DFT results

Task: estimate the r²SCAN result for the cubic Mg-Y-Au-Cu compound MgYAuCu(110) surface (F-43m) (4.7 Å film).
Answer: ⟨dNN⟩ 2.748 angstrom, z_max − z_min of the slab's atomic positions 2.662 angstrom and minimum atomic pair distance r_min 2.732 angstrom

Task: estimate the r2SCAN+rVV10 result for Ca3Br5Cl (Cmmm).
Answer: electron effective mass along c 0.55 mₑ, me*[100] 0.96 mₑ and effective mass of electrons along the crystallographic b axis 1.5 mₑ

Task: estimate the r2SCAN+rVV10 shifted to the HSE06 gap result for triclinic C18H26N2O10P2 (P-1).
Answer: refractive index n at 34° from [100] (λ = 589 nm) 1.53, principal refractive index at 589 nm (axis inclined 50° to c) 1.74 and refractive index at 589 nm nearly normal to the ac plane 1.76

Task: estimate the HSE06 result for a-GeAsTe (atomic ratio Ge:As:Te = 12:36:52) (remark: a learned potential made the glass).
Answer: computed electronic gap not counting tail states 1.367 eV

Q: What does rVV10 give for triclinic C4H5N3O2 (P1) (at 4 GPa) (remark: doubtful)?
A: The electron effective mass is 2.43 mₑ.

Q: What does r²SCAN give for MgTe2O5 (Pbcn)?
A: The E_form is -1.60 eV/atom.

Task: estimate the r²SCAN result for potarite (PdHg).
Answer: u_rms,∥c(Pd, 298 K) 0.101 angstrom, √⟨u_⊥c²⟩ of Pd at 298 K 0.102 angstrom, u_rms,∥c(Hg, 298 K) 0.096 angstrom and √⟨u_⊥c²⟩ of Hg at 298 K 0.090 angstrom

Task: estimate the r2SCAN+rVV10 result for monoclinic HgAl2GeI8 (C2/m).
Answer: 5d orbital population per Hg atom (occupied states) 10, centre of gravity of the occupied Hg 5d states with respect to the top of the valence band -4.18 eV, 3p orbital population per Al atom (occupied states) 1.7, 4s orbital population per Ge atom (occupied states) 2.0, centre of gravity of the occupied Ge 4s states with respect to the top of the valence band -7.14 eV and 4p orbital population per Ge atom (occupied states) 1.8

Task: estimate the r²SCAN result for monoclinic rhodium tin telluride (Rh4Sn3Te) (Pm).
Answer: cell volume per atom 18.6 Å³ per atom

Task: estimate the r2SCAN with HSE06 band edges result for CaSi on diamond(111) (remark: this method failed its lab check).
Answer: Schottky barrier Φn 4.00 eV and Schottky barrier Φp 1.30 eV

Q: What does r²SCAN give for orthorhombic niobium tungsten boride (NbWB2) (Amm2)?
A: The E_form is -0.63 eV/atom.

Q: What does r²SCAN give for the complex formed by a silicon interstitial and phosphorus on a lattice site in Si-I (remark: P_Si–Si_i(0) has rearranged away from the named sites; P_Si–Si_i(-1) has rearranged away from the named sites)?
A: The (0/-1) CTL above the VBM is 0.47 eV.

Task: estimate the r²SCAN result for tetragonal platinum zinc germanide (PtZnGe) (P4/nmm).
Answer: magnitude of the Ge quadrupole coupling constant 9.05 MHz and highest-frequency Ge NQR line 1.51 MHz

Q: What does r2SCAN with the gap of HSE06, with independent particles give for orthorhombic ordered In0.8Ga0.2N (Cmc21)?
A: The extinction coefficient κ of the film at a wavelength of 193 nm is 1.23 and the n (film, λ = 193 nm) is 2.28.

Q: What does r²SCAN give for NbCo4Rh (F-43m)?
A: The 11 component of the elastic stiffness tensor in Voigt notation is 322 GPa, the 12 component of the elastic stiffness tensor in Voigt notation is 175 GPa and the 44 component of the elastic stiffness tensor in Voigt notation is 87.9 GPa.

Task: estimate the r2SCAN+rVV10 result for Fm-3m TaC(100) on P4/mbm RbAlF4(001).
Answer: shortest film–substrate distance 3.34 angstrom and dipole-induced potential shift at the interface 0.443 eV